{"formula": "rhombohedral MgZnSeS", "sg": "No. 160", "case": "(11-20) slab, MgZnSeS termination above MgZnSeS, from the bulk band edges", "xc": "HSE", "surface electron affinity [eV]": 3.42}